Formula  Symmetry  Case  Functional  Result
LaRh  Cmcm  -  r²SCAN  ρa(300 K) 32 uOhm cm; electrical resistivity along the b axis at 300 K 46 uOhm cm; electrical resistivity along the c axis at 300 K 20 uOhm cm
C14 Ti2Ni3Si  -  -  r²SCAN  shear modulus μ 108 GPa; elastic modulus (E) 275 GPa
α-KrF2  -  at 2 GPa  r2SCAN+D3(BJ)  lowest optical-branch frequency at the BZ center (negative for an imaginary mode) 168.0 1/cm
Ni5Si3  I4cm  -  r²SCAN  electron occupation of the 3d subshell per nickel atom 8.9; Ni 3d-band center vs. EF (occupied states) -2.59 eV; electron occupation of the 3p subshell per silicon atom 3.1; Si 3p-band center vs. EF (occupied states) -4.94 eV